{"compound": "monoclinic Pb2AgCl5", "space_group": "C2/c, #15", "method": "r²SCAN+rVV10", "E above hull [meV atom⁻¹]": 6, "cohesive energy (E_coh) [eV per atom]": 3.25, "calculated density [g/cm³]": 5.79, "heat of formation with spin-orbit effects included [eV per atom]": -1.178}
{"compound": "orthorhombic AlYS3", "space_group": "Pnma, #62", "system": "at T = 600 K", "method": "r²SCAN", "phononic part of the thermal conductivity [W/mK]": 1.4, "lattice thermal conductivity κl in the absence of isotopic disorder [W/mK]": 1.4, "lattice thermal conductivity at a grain size of 100 nm [W/mK]": 1.3, "lattice thermal diffusivity [mm²/s]": 0.69, "CV [MJ/(m³ K)]": 2.09, "heat-capacity-weighted phonon–phonon linewidth in per cent of frequency": 6.7}
{"compound": "rhombohedral AlAcH6", "space_group": "R-3m, #166", "method": "r²SCAN", "principal EFG component Vzz at the Ac site [×10²¹ V/m²]": 0.77, "EFG asymmetry parameter η at the Ac site": 0.00, "principal EFG component Vzz at the Al site [×10²¹ V/m²]": -1.69, "EFG asymmetry parameter η at the Al site": 0.00, "Al quadrupolar coupling constant CQ (absolute value) [MHz]": 6.00, "highest ν_NQR(Al) [MHz]": 1.80}
{"compound": "cubic GaPt2Mn", "space_group": "Fm-3m, #225", "method": "rSCAN", "net magnetization [Bohr magnetons per atom]": 1.1}
{"compound": "triclinic MgMoO4·H2O", "space_group": "P-1, #2", "system": "F_O center, Wyckoff position 2i (0.14, 0.63, 0.83)", "method": "r²SCAN with HSE06 band edges", "300 K emission peak width (FWHM) for capture of a VBM hole by the 0 charge state [eV]": 0.83}
{"compound": "Cu6TaVS8", "space_group": "P-4m2", "system": "electrons", "method": "HSE06 + SOC", "(S²σ/τ)_max at room temperature subject to abs(S) ≥ 100 μV/K [×10¹⁰ W/(m K² s)]": 5.4}
{"compound": "tetragonal Pt4Ca2LiSi3", "space_group": "P-4m2, #115", "method": "r²SCAN", "V/N [A^3/atom]": 17}
{"compound": "F-43m GaAs(110) on Pn-3m SiC2N4(110)", "method": "r²SCAN+rVV10", "work of separation (WoS) [J m⁻²]": 0.24, "minimum atom–atom distance between film and substrate [Å]": 2.54, "interface dipole barrier [eV]": 0.68}
{"compound": "orthorhombic GaPtCoU2", "space_group": "Pmc21, #26", "method": "PET-OMat-S (machine-learned potential)", "V/N [A^3/atom]": 18}
{"compound": "NaAg2I3", "space_group": "Cc", "method": "r²SCAN+rVV10", "V/N [A^3/atom]": 37}
{"compound": "tetragonal Zr6Ba2BCl17", "space_group": "I4/m, #87", "method": "r²SCAN+rVV10", "5p orbital population per Ba atom (occupied states)": 6.0, "occupied Ba 5p band center relative to the valence band maximum [eV]": -13.71, "4d orbital population per Zr atom (occupied states)": 2.8, "2p orbital population per B atom (occupied states)": 2.5, "occupied B 2p band center relative to the valence band maximum [eV]": -1.98, "3p orbital population per Cl atom (occupied states)": 5.5}
{"compound": "orthorhombic MgGe2Se3", "space_group": "Immm, #71", "method": "r²SCAN + SOC", "remark": "The undoped crystal's own electrons and holes change the coefficient by 10 μV/K or more up to 10¹⁹ per cm³ at 900 K, and the second set's often at heavier doping and lower temperature too. Those values hang on the gap, and on giving electrons and holes the same relaxation time. r2SCAN usually makes a gap too narrow. HSE06 gives these bands a gap of 0.88 eV", "intrinsic Seebeck coefficient at 600 K [uV/K]": -59, "intrinsic Seebeck coefficient at 900 K [uV/K]": -47}